DFT results

Formula, Symmetry, Functional, Result
Cs3NaTh2S6, C2/m, r²SCAN+rVV10, me* (DOS) 1.5 m_e; effective DOS Nc (T = 300 K) 4.4e+19 per cm³; spacing of the two lowest CBs 0.27 eV; effective mass (holes) 2.8 m_e; hole DOS mass mdh 7.6 m_e; effective density of states at the valence band edge at 300 K 5.3e+20 per cm³
Li6GeBr8, Fm-3m, r²SCAN, me* (DOS) 1.5 m_e; effective DOS Nc (T = 300 K) 4.4e+19 per cm³; spacing of the two lowest CBs 0.78 eV; effective mass (holes) 1.8 m_e; hole DOS mass mdh 7.1 m_e; effective density of states at the valence band edge at 300 K 4.7e+20 per cm³
CsI4, #14, r²SCAN+rVV10, me* (DOS) 9.7 m_e; effective DOS Nc (T = 300 K) 7.6e+20 per cm³; spacing of the two lowest CBs 0.00 eV; effective mass (holes) 2.9 m_e; hole DOS mass mdh 4.3 m_e; effective density of states at the valence band edge at 300 K 2.2e+20 per cm³
Na2CdCl4, #55, r²SCAN, me* (DOS) 0.44 m_e; effective DOS Nc (T = 300 K) 7.3e+18 per cm³; spacing of the two lowest CBs 0.81 eV; effective mass (holes) 3.2 m_e; hole DOS mass mdh 7.3 m_e; effective density of states at the valence band edge at 300 K 4.9e+20 per cm³
Ba4Te3Br2, #12, r²SCAN+rVV10, me* (DOS) 1.1 m_e; effective DOS Nc (T = 300 K) 2.8e+19 per cm³; spacing of the two lowest CBs 0.78 eV; effective mass (holes) 1.4 m_e; hole DOS mass mdh 2.7 m_e; effective density of states at the valence band edge at 300 K 1.1e+20 per cm³
C25H35NO4, #1, r²SCAN+rVV10, me* (DOS) 12 m_e; effective DOS Nc (T = 300 K) 1e+21 per cm³; spacing of the two lowest CBs 0.26 eV; effective mass (holes) 7.5 m_e; hole DOS mass mdh 7.2 m_e; effective density of states at the valence band edge at 300 K 4.8e+20 per cm³
Li2PuMo2O10, P-1, r²SCAN, me* (DOS) 11 m_e; effective DOS Nc (T = 300 K) 9.4e+20 per cm³; CB1–CB2 separation within the CBM spin channel 0.11 eV; separation between Ec↑ and Ec↓ 0.31 eV; effective mass (holes) 35 m_e; hole DOS mass mdh 15 m_e
Rb7Au3O2, #139, r²SCAN, me* (DOS) 1.8 m_e; effective DOS Nc (T = 300 K) 5.9e+19 per cm³; spacing of the two lowest CBs 0.34 eV; effective mass (holes) 1.6 m_e; hole DOS mass mdh 6.2 m_e; effective density of states at the valence band edge at 300 K 3.8e+20 per cm³
Gd3Fe5O12, #230, r²SCAN+U, me* (DOS) 0.64 m_e; effective DOS Nc (T = 300 K) 1.3e+19 per cm³; CB1–CB2 separation within the CBM spin channel 0.64 eV; separation between Ec↑ and Ec↓ 0.71 eV; effective mass (holes) 2.2 m_e; hole DOS mass mdh 3.0 m_e
NiFeGaO4, Imma, r²SCAN+U, me* (DOS) 7.7 m_e; effective DOS Nc (T = 300 K) 5.3e+20 per cm³; CB1–CB2 separation within the CBM spin channel 0.00 eV; separation between Ec↑ and Ec↓ 0.82 eV; effective mass (holes) 1.7 m_e; hole DOS mass mdh 1.2 m_e
La2(CN2)3, R-3c, r²SCAN, me* (DOS) 1.7 m_e; effective DOS Nc (T = 300 K) 5.4e+19 per cm³; spacing of the two lowest CBs 0.03 eV; effective mass (holes) 3.3 m_e; hole DOS mass mdh 14 m_e; effective density of states at the valence band edge at 300 K 1.3e+21 per cm³
Na6PuO6, #148, r²SCAN, me* (DOS) 17 m_e; effective DOS Nc (T = 300 K) 1.8e+21 per cm³; CB1–CB2 separation within the CBM spin channel 0.00 eV; separation between Ec↑ and Ec↓ 0.63 eV; hole DOS mass mdh 19 m_e; effective density of states at the valence band edge at 300 K 2.1e+21 per cm³
BaCu2Se2, Pnma, r²SCAN, me* (DOS) 0.29 m_e; effective DOS Nc (T = 300 K) 3.8e+18 per cm³; spacing of the two lowest CBs 0.12 eV; effective mass (holes) 0.62 m_e; hole DOS mass mdh 0.81 m_e; effective density of states at the valence band edge at 300 K 1.8e+19 per cm³
Cs3Br2F, #63, r²SCAN+rVV10, me* (DOS) 0.46 m_e; effective DOS Nc (T = 300 K) 7.8e+18 per cm³; spacing of the two lowest CBs 0.83 eV; effective mass (holes) 2.1 m_e; hole DOS mass mdh 4.9 m_e; effective density of states at the valence band edge at 300 K 2.7e+20 per cm³
RbPb2YCl8, #10, r²SCAN+rVV10, me* (DOS) 1.0 m_e; effective DOS Nc (T = 300 K) 2.6e+19 per cm³; spacing of the two lowest CBs 0.45 eV; effective mass (holes) 2.2 m_e; hole DOS mass mdh 2.6 m_e; effective density of states at the valence band edge at 300 K 1e+20 per cm³
CsRb2ScCl6, #14, r²SCAN+rVV10, me* (DOS) 5.4 m_e; effective DOS Nc (T = 300 K) 3.2e+20 per cm³; spacing of the two lowest CBs 0.00 eV; effective mass (holes) 8.9 m_e; hole DOS mass mdh 12 m_e; effective density of states at the valence band edge at 300 K 1.1e+21 per cm³